Al5Sb3Te3 (No. 25), at 300 K by r²SCAN+rVV10 => median speed of the phonons responsible for heat conduction along the easiest heat-flow direction 1.5 km s⁻¹, median τph (heat carriers, highest-κ direction) 29 ps